Task: estimate the r2SCAN meta-GGA result for Cu2Pd2Sb [R-3m, no. 166].
Answer: worst-axis ρ0λ 12.9 ×10⁻¹⁶ Ω m²

Q: What does r2SCAN+rVV10 give for In2Mg2Se5 [P-3m1, no. 164] (at 300 K)?
A: The median heat-carrier MFP is 33 nm, the thermal-conductivity-weighted median phonon group velocity is 1.8 km/s and the thermal-conductivity-weighted median phonon lifetime is 17 ps.

Task: estimate the r2SCAN+U result for HgCuBaF6 [C2, no. 5].
Answer: absolute local spin moment on Cu including SOC 0.79 μB and total spin moment M_spin with spin–orbit coupling (SOC) 1.00 μB per formula unit

Q: What does r2SCAN meta-GGA give for Al2ZnCa2GeSi2 [P3m1, no. 156]?
A: The average formation energy E_f for a vacancy set is 1.93 eV.

Q: What does r2SCAN meta-GGA give for Sc2PtSi [Amm2]?
A: The shear modulus μ is 49.6 GPa, the elastic modulus is 130 GPa, the Poisson's ratio is 0.31, the ρ_calc is 6.99 g cm⁻³, the bulk modulus −V(∂P/∂V) is 111 GPa and the universal anisotropic index is 2.0.

Task: estimate the r2SCAN+U result for WCaF5 [C2/c, no. 15].
Answer: E(VB) − E(VB−1) in the spin channel of the valence-band maximum 0.24 eV

Q: What does phonons alone in r2SCAN, at 300 K give for MoTiSi4 [P4/mmm, no. 123] (spin-orbit: if heavy)?
A: The phonon-limited electrical resistivity at room temperature (r2SCAN, including any spin-orbit correction) is 22.63 μΩ·cm and the electron MFP at room temperature (r²SCAN, incl. SOC correction if any) is 8.3 nm.

Q: What does DD-RSH-CAM give for Sn on In's site in Ba2InSbO6 [Fm-3m]?
A: The (+/0) charge transition level above the VBM is 3.87 eV and the (+/0) charge transition level below the CBM is 0.00 eV.

Q: What does r2SCAN+rVV10 give for C7H4CoO2S [C2/c]?
A: The electron mass parallel to the c-axis is 2.3 m_e and the effective mass of electrons along the crystallographic b axis is 4.8 m_e.

Task: estimate the r2SCAN meta-GGA result for InLa3O3 [C2/m, no. 12].
Answer: unscreened Drude plasma energy 2.02 eV, lowest principal unscreened plasma frequency 0.33 eV, first (lowest) plasmon energy 13.12 eV, solar absorptance of an opaque sample 62 %, visible transmittance T_vis at a film thickness of 10 nm 49 % and spectral width of the indefinite-permittivity range 0.80 eV

Task: estimate the r2SCAN meta-GGA result for Ag7PS6 [P2_13, no. 198] (remark: signs depend on the cell's orientation).
Answer: piezoelectric constant e14 0.29 C/m²

Q: What does r2SCAN+U give for Co2O3H3Cl (110) [C2/m, no. 12] (top layer half a layer of Co, then H, from the bulk band edges)?
A: The surface EA is 3.42 eV.